Computed values

I-42m Zr3GeO8(001) on Fm-3m TaN(100) by r2SCAN+rVV10 (remark: this method missed its lab check) → out-of-plane static εr of the film 15.7
cubic CaF₂(111)/monolayer HfSe₂ stack by r2SCAN+rVV10 (remark: this method missed its lab check) → out-of-plane static εr of the film 6.91
cubic CaF₂(111)/graphene stack by r2SCAN+rVV10 (remark: this method missed its lab check) → out-of-plane static εr of the film 6.91